Formula  Space group  Theory  Remark  Result
AgHgRhF₆  #163  r2SCAN  -  unit cell volume 265.1 Å³; number of atoms in the cell 18
rutile TiO₂  -  r2SCAN  -  unit-cell volume 62.40 Å³; number of formula units Z 2
RbO₄I  #216  RPBE  -  unit cell volume (Z = 4) 666.4 Å³
CaRh3SnGe  P-6m2  HSE06  -  unit cell volume (Z = 1) 110.4 Å³
SrCa2Si6  C2/m  r2SCAN  -  volume of the unit cell (18 atoms) 398.2 Å³; volume per atom 22.12 Å³
Fe₇Co₅Ga₄  #215  PBE  -  conventional cell volume 187.7 Å³; number of atoms in the cell 16
M-YTaO4  C2/c  HSE06  -  unit cell volume 293.1 Å³; number of formula units Z 4; volume per atom 12.21 Å³
Mn₆AlP₄  #187  r2SCAN  -  conventional cell volume 138.7 Å³; number of atoms in the cell 11
Ba₄MnCu₄Al  #10  r²SCAN+rVV10  -  unit cell volume (10 atoms) 310.6 Å³
SrCaMo₂O₈  #82  SevenNet-l3i5 (machine-learned potential)  -  cell volume V 346.9 Å³; number of formula units Z 2
TaV₃S₄Se₄  #156  HSE06+D3(BJ)  doubtful  unit-cell volume 216.7 Å³; number of formula units Z 1
MgAl₂Se₂S₂  #5  LDA  -  cell volume (14 atoms) 312.6 Å³
YPt8Ag3  R3m  r2SCAN  -  unit cell volume (hexagonal axes, Z = 3) 629.6 Å³
ordered SrTe₀.₅S₀.₅  #123  PBEsol  -  volume of the conventional unit cell 127.0 Å³; number of atoms in the cell 4
Mo₂RhCu₅  #38  r2SCAN  -  conventional cell volume (Z = 2) 206.9 Å³; volume per atom 12.93 Å³
SnGe₃S₂Se₂  #44  MACE-MPA-0 (machine-learned potential)  -  unit cell volume 407.2 Å³; number of formula units Z 2; volume per atom 25.45 Å³
Na3BO3  P21/c  r2SCAN  -  volume of the conventional unit cell 333.8 Å³; number of atoms in the cell 28
Mg2WMoN4  P-6m2  SevenNet-0 (machine-learned potential)  -  volume of the conventional unit cell 78.99 Å³; number of formula units Z 1; volume per atom 9.874 Å³
beta′-AgZn  Pm-3m  r2SCAN  -  cell volume V (2 atoms) 31.02 Å³
Sn11As4  F-43m  r²SCAN+rVV10  -  cell volume 1960 Å³; number of atoms in the cell 60; volume per atom 32.66 Å³
ordered LiTa₀.₅Nb₀.₅O₃  #146  r2SCAN  -  conventional cell volume (hexagonal axes) 316.1 Å³; number of atoms in the cell 30; volume per atom 10.54 Å³
Ge₂Sb₂Te₅  #8  MACE-MPA-0 (machine-learned potential)  -  volume of the conventional unit cell 584.5 Å³; number of formula units Z 2
LiBaSnGe  #63  r2SCAN  -  unit cell volume (Z = 4) 423.5 Å³
Sr₂Pt₃Ga₄Al  #115  r2SCAN  -  volume of the unit cell 199.1 Å³; number of formula units Z 1
ScHfCu2  P4/mmm  r2SCAN  -  unit-cell volume (4 atoms) 67.68 Å³; volume per atom 16.92 Å³
VW3Co4Ge4  Pm  PBEsol  -  cell volume V (12 atoms) 154.6 Å³
KSrCaYTe4  R3m  r²SCAN+rVV10  -  cell volume (hexagonal axes) 848.2 Å³; number of atoms in the cell 24
Sr₅Ca  #189  LDA  -  volume of the unit cell 281.6 Å³; number of atoms in the cell 6; volume per atom 46.94 Å³
La₃NbO₇  #63  SCAN+rVV10  -  volume of the conventional unit cell (Z = 4) 649.5 Å³
V₃Cr₅Ag₂  #123  r2SCAN  -  conventional cell volume 144.5 Å³; number of atoms in the cell 10
Rb₂Cu₂ThTe₄  #12  r²SCAN+rVV10  -  unit cell volume 574.7 Å³; number of formula units Z 2
LiYSe₂  #141  r2SCAN  -  unit-cell volume 373.8 Å³; number of formula units Z 4